Calculations on the Sc–Na complex (ScMg–NaMg) in cubic MgO (space group Fm-3m, cubic) with DFT-r2SCAN (remark: at or just beyond a band edge in HSE06) yield a transition level ε(0/-) measured from the VBM of 5.95 eV.